Computed values

With r2SCAN+rVV10, we obtain for Cs2 Ni2 Rh1 S4 (Fmmm, orthorhombic) a cell volume of 864.0 Å³, a number of formula units Z of 4 and a volume per atom of 24.00 Å³.

Calculations on Nd3PmPa4O16 (P-4m2) with r²SCAN yield a cell volume of 326.6 Å³ and a number of atoms in the cell of 24.

With PET-OMAD-S (machine-learned potential), we obtain for Co1 Ga1 (R3̄m, rhombohedral) a cell volume (hexagonal axes, Z = 3) of 68.74 Å³.

With PBEsol, we obtain for Hf1 O3 Zn1 (R3c, rhombohedral) a cell volume (hexagonal axes, Z = 6) of 342.5 Å³.